Computed values

At the DFT (r2SCAN) level, the silver titanium vanadium oxide AgTiVO₅ (space group Cc, No. 9) shows a cell volume V (Z = 4) of 416.3 Å³.
According to DFT-PBE, intermetallic Tm₃Pt₅Al (space group P6̄2m, No. 189) has a unit cell volume (9 atoms) of 169.7 Å³.
At the r2SCAN+SOC level, the hafnium tantalum nitride HfTaN (space group P4/nmm, No. 129) shows a cell volume of 84.44 Å³ and a number of formula units Z of 2.
At the PBE+U level, the potassium manganese nickel fluoride K₂MnNiF₈ (space group P2₁/c, No. 14) shows a volume of the unit cell of 358.6 Å³ and a number of atoms in the cell of 24.